{"formula": "monoclinic BaP₃", "sg": "P2₁/c, no. 14", "xc": "PBEsol", "hole effective mass (harmonic mean over directions) [m0]": 0.676, "median optical excitation energy [eV]": 3.630}
{"formula": "trigonal LiInGeF₆", "sg": "P312, no. 149", "xc": "r2SCAN+SOC", "hole effective mass (harmonic mean over directions) [m0]": 1.380}
{"formula": "monoclinic Li₂Ga₂SiS₆", "sg": "Cc, no. 9", "xc": "r2SCAN+D3(BJ)-ATM", "hole effective mass (harmonic mean over directions) [m0]": 0.916}
{"formula": "tetragonal Mg₂Cd₂ZnSe₅", "sg": "I-4m2, no. 119", "xc": "r2SCAN", "hole effective mass (harmonic mean over directions) [m0]": 0.420}
{"formula": "monoclinic Cd₂Ge₂As₃P", "sg": "C2, no. 5", "xc": "r2SCAN", "hole effective mass (harmonic mean over directions) [m0]": 0.073, "highest Γ-point phonon frequency of the simulation cell [1/cm]": 353.9, "ΔH_mix relative to CdGeP₂ (I-42d) and CdGeAs₂ (I-42d) [meV/atom]": 2.528}
{"formula": "W2AlInS8", "sg": "C2/m", "case": "C2/m order with 100% unlike pairs", "xc": "rMS-RPBEl", "hole effective mass (harmonic mean over directions) [m0]": 0.422}
{"formula": "Fr2CaZnI6", "sg": "P-3m1", "xc": "PBEsol", "hole effective mass (harmonic mean over directions) [m0]": 0.915, "Hill shear modulus [GPa]": 3.06, "Young's modulus (Voigt–Reuss–Hill average) [GPa]": 8.44, "elastic constant C11 [GPa]": 22.85, "elastic constant C12 [GPa]": 8.85}
{"formula": "orthorhombic MgCd₂Zn₂Se₅", "sg": "Imm2, no. 44", "xc": "WC", "hole effective mass (harmonic mean over directions) [m0]": 0.284}
{"formula": "tetragonal Cd₂B₂SiO₇", "sg": "P-42₁m, no. 113", "xc": "r2SCAN", "remark": "doubtful", "hole effective mass (harmonic mean over directions) [m0]": 3.941}
{"formula": "orthorhombic Y₂ScAlN₄", "sg": "Pmmm, no. 47", "xc": "r2SCAN+SOC", "hole effective mass (harmonic mean over directions) [m0]": 0.358}
{"formula": "monoclinic La₂SeSF₂", "sg": "P2₁/m, no. 11", "case": "superlattice, 2/2 stacking", "xc": "HLE17", "hole effective mass (harmonic mean over directions) [m0]": 1.572}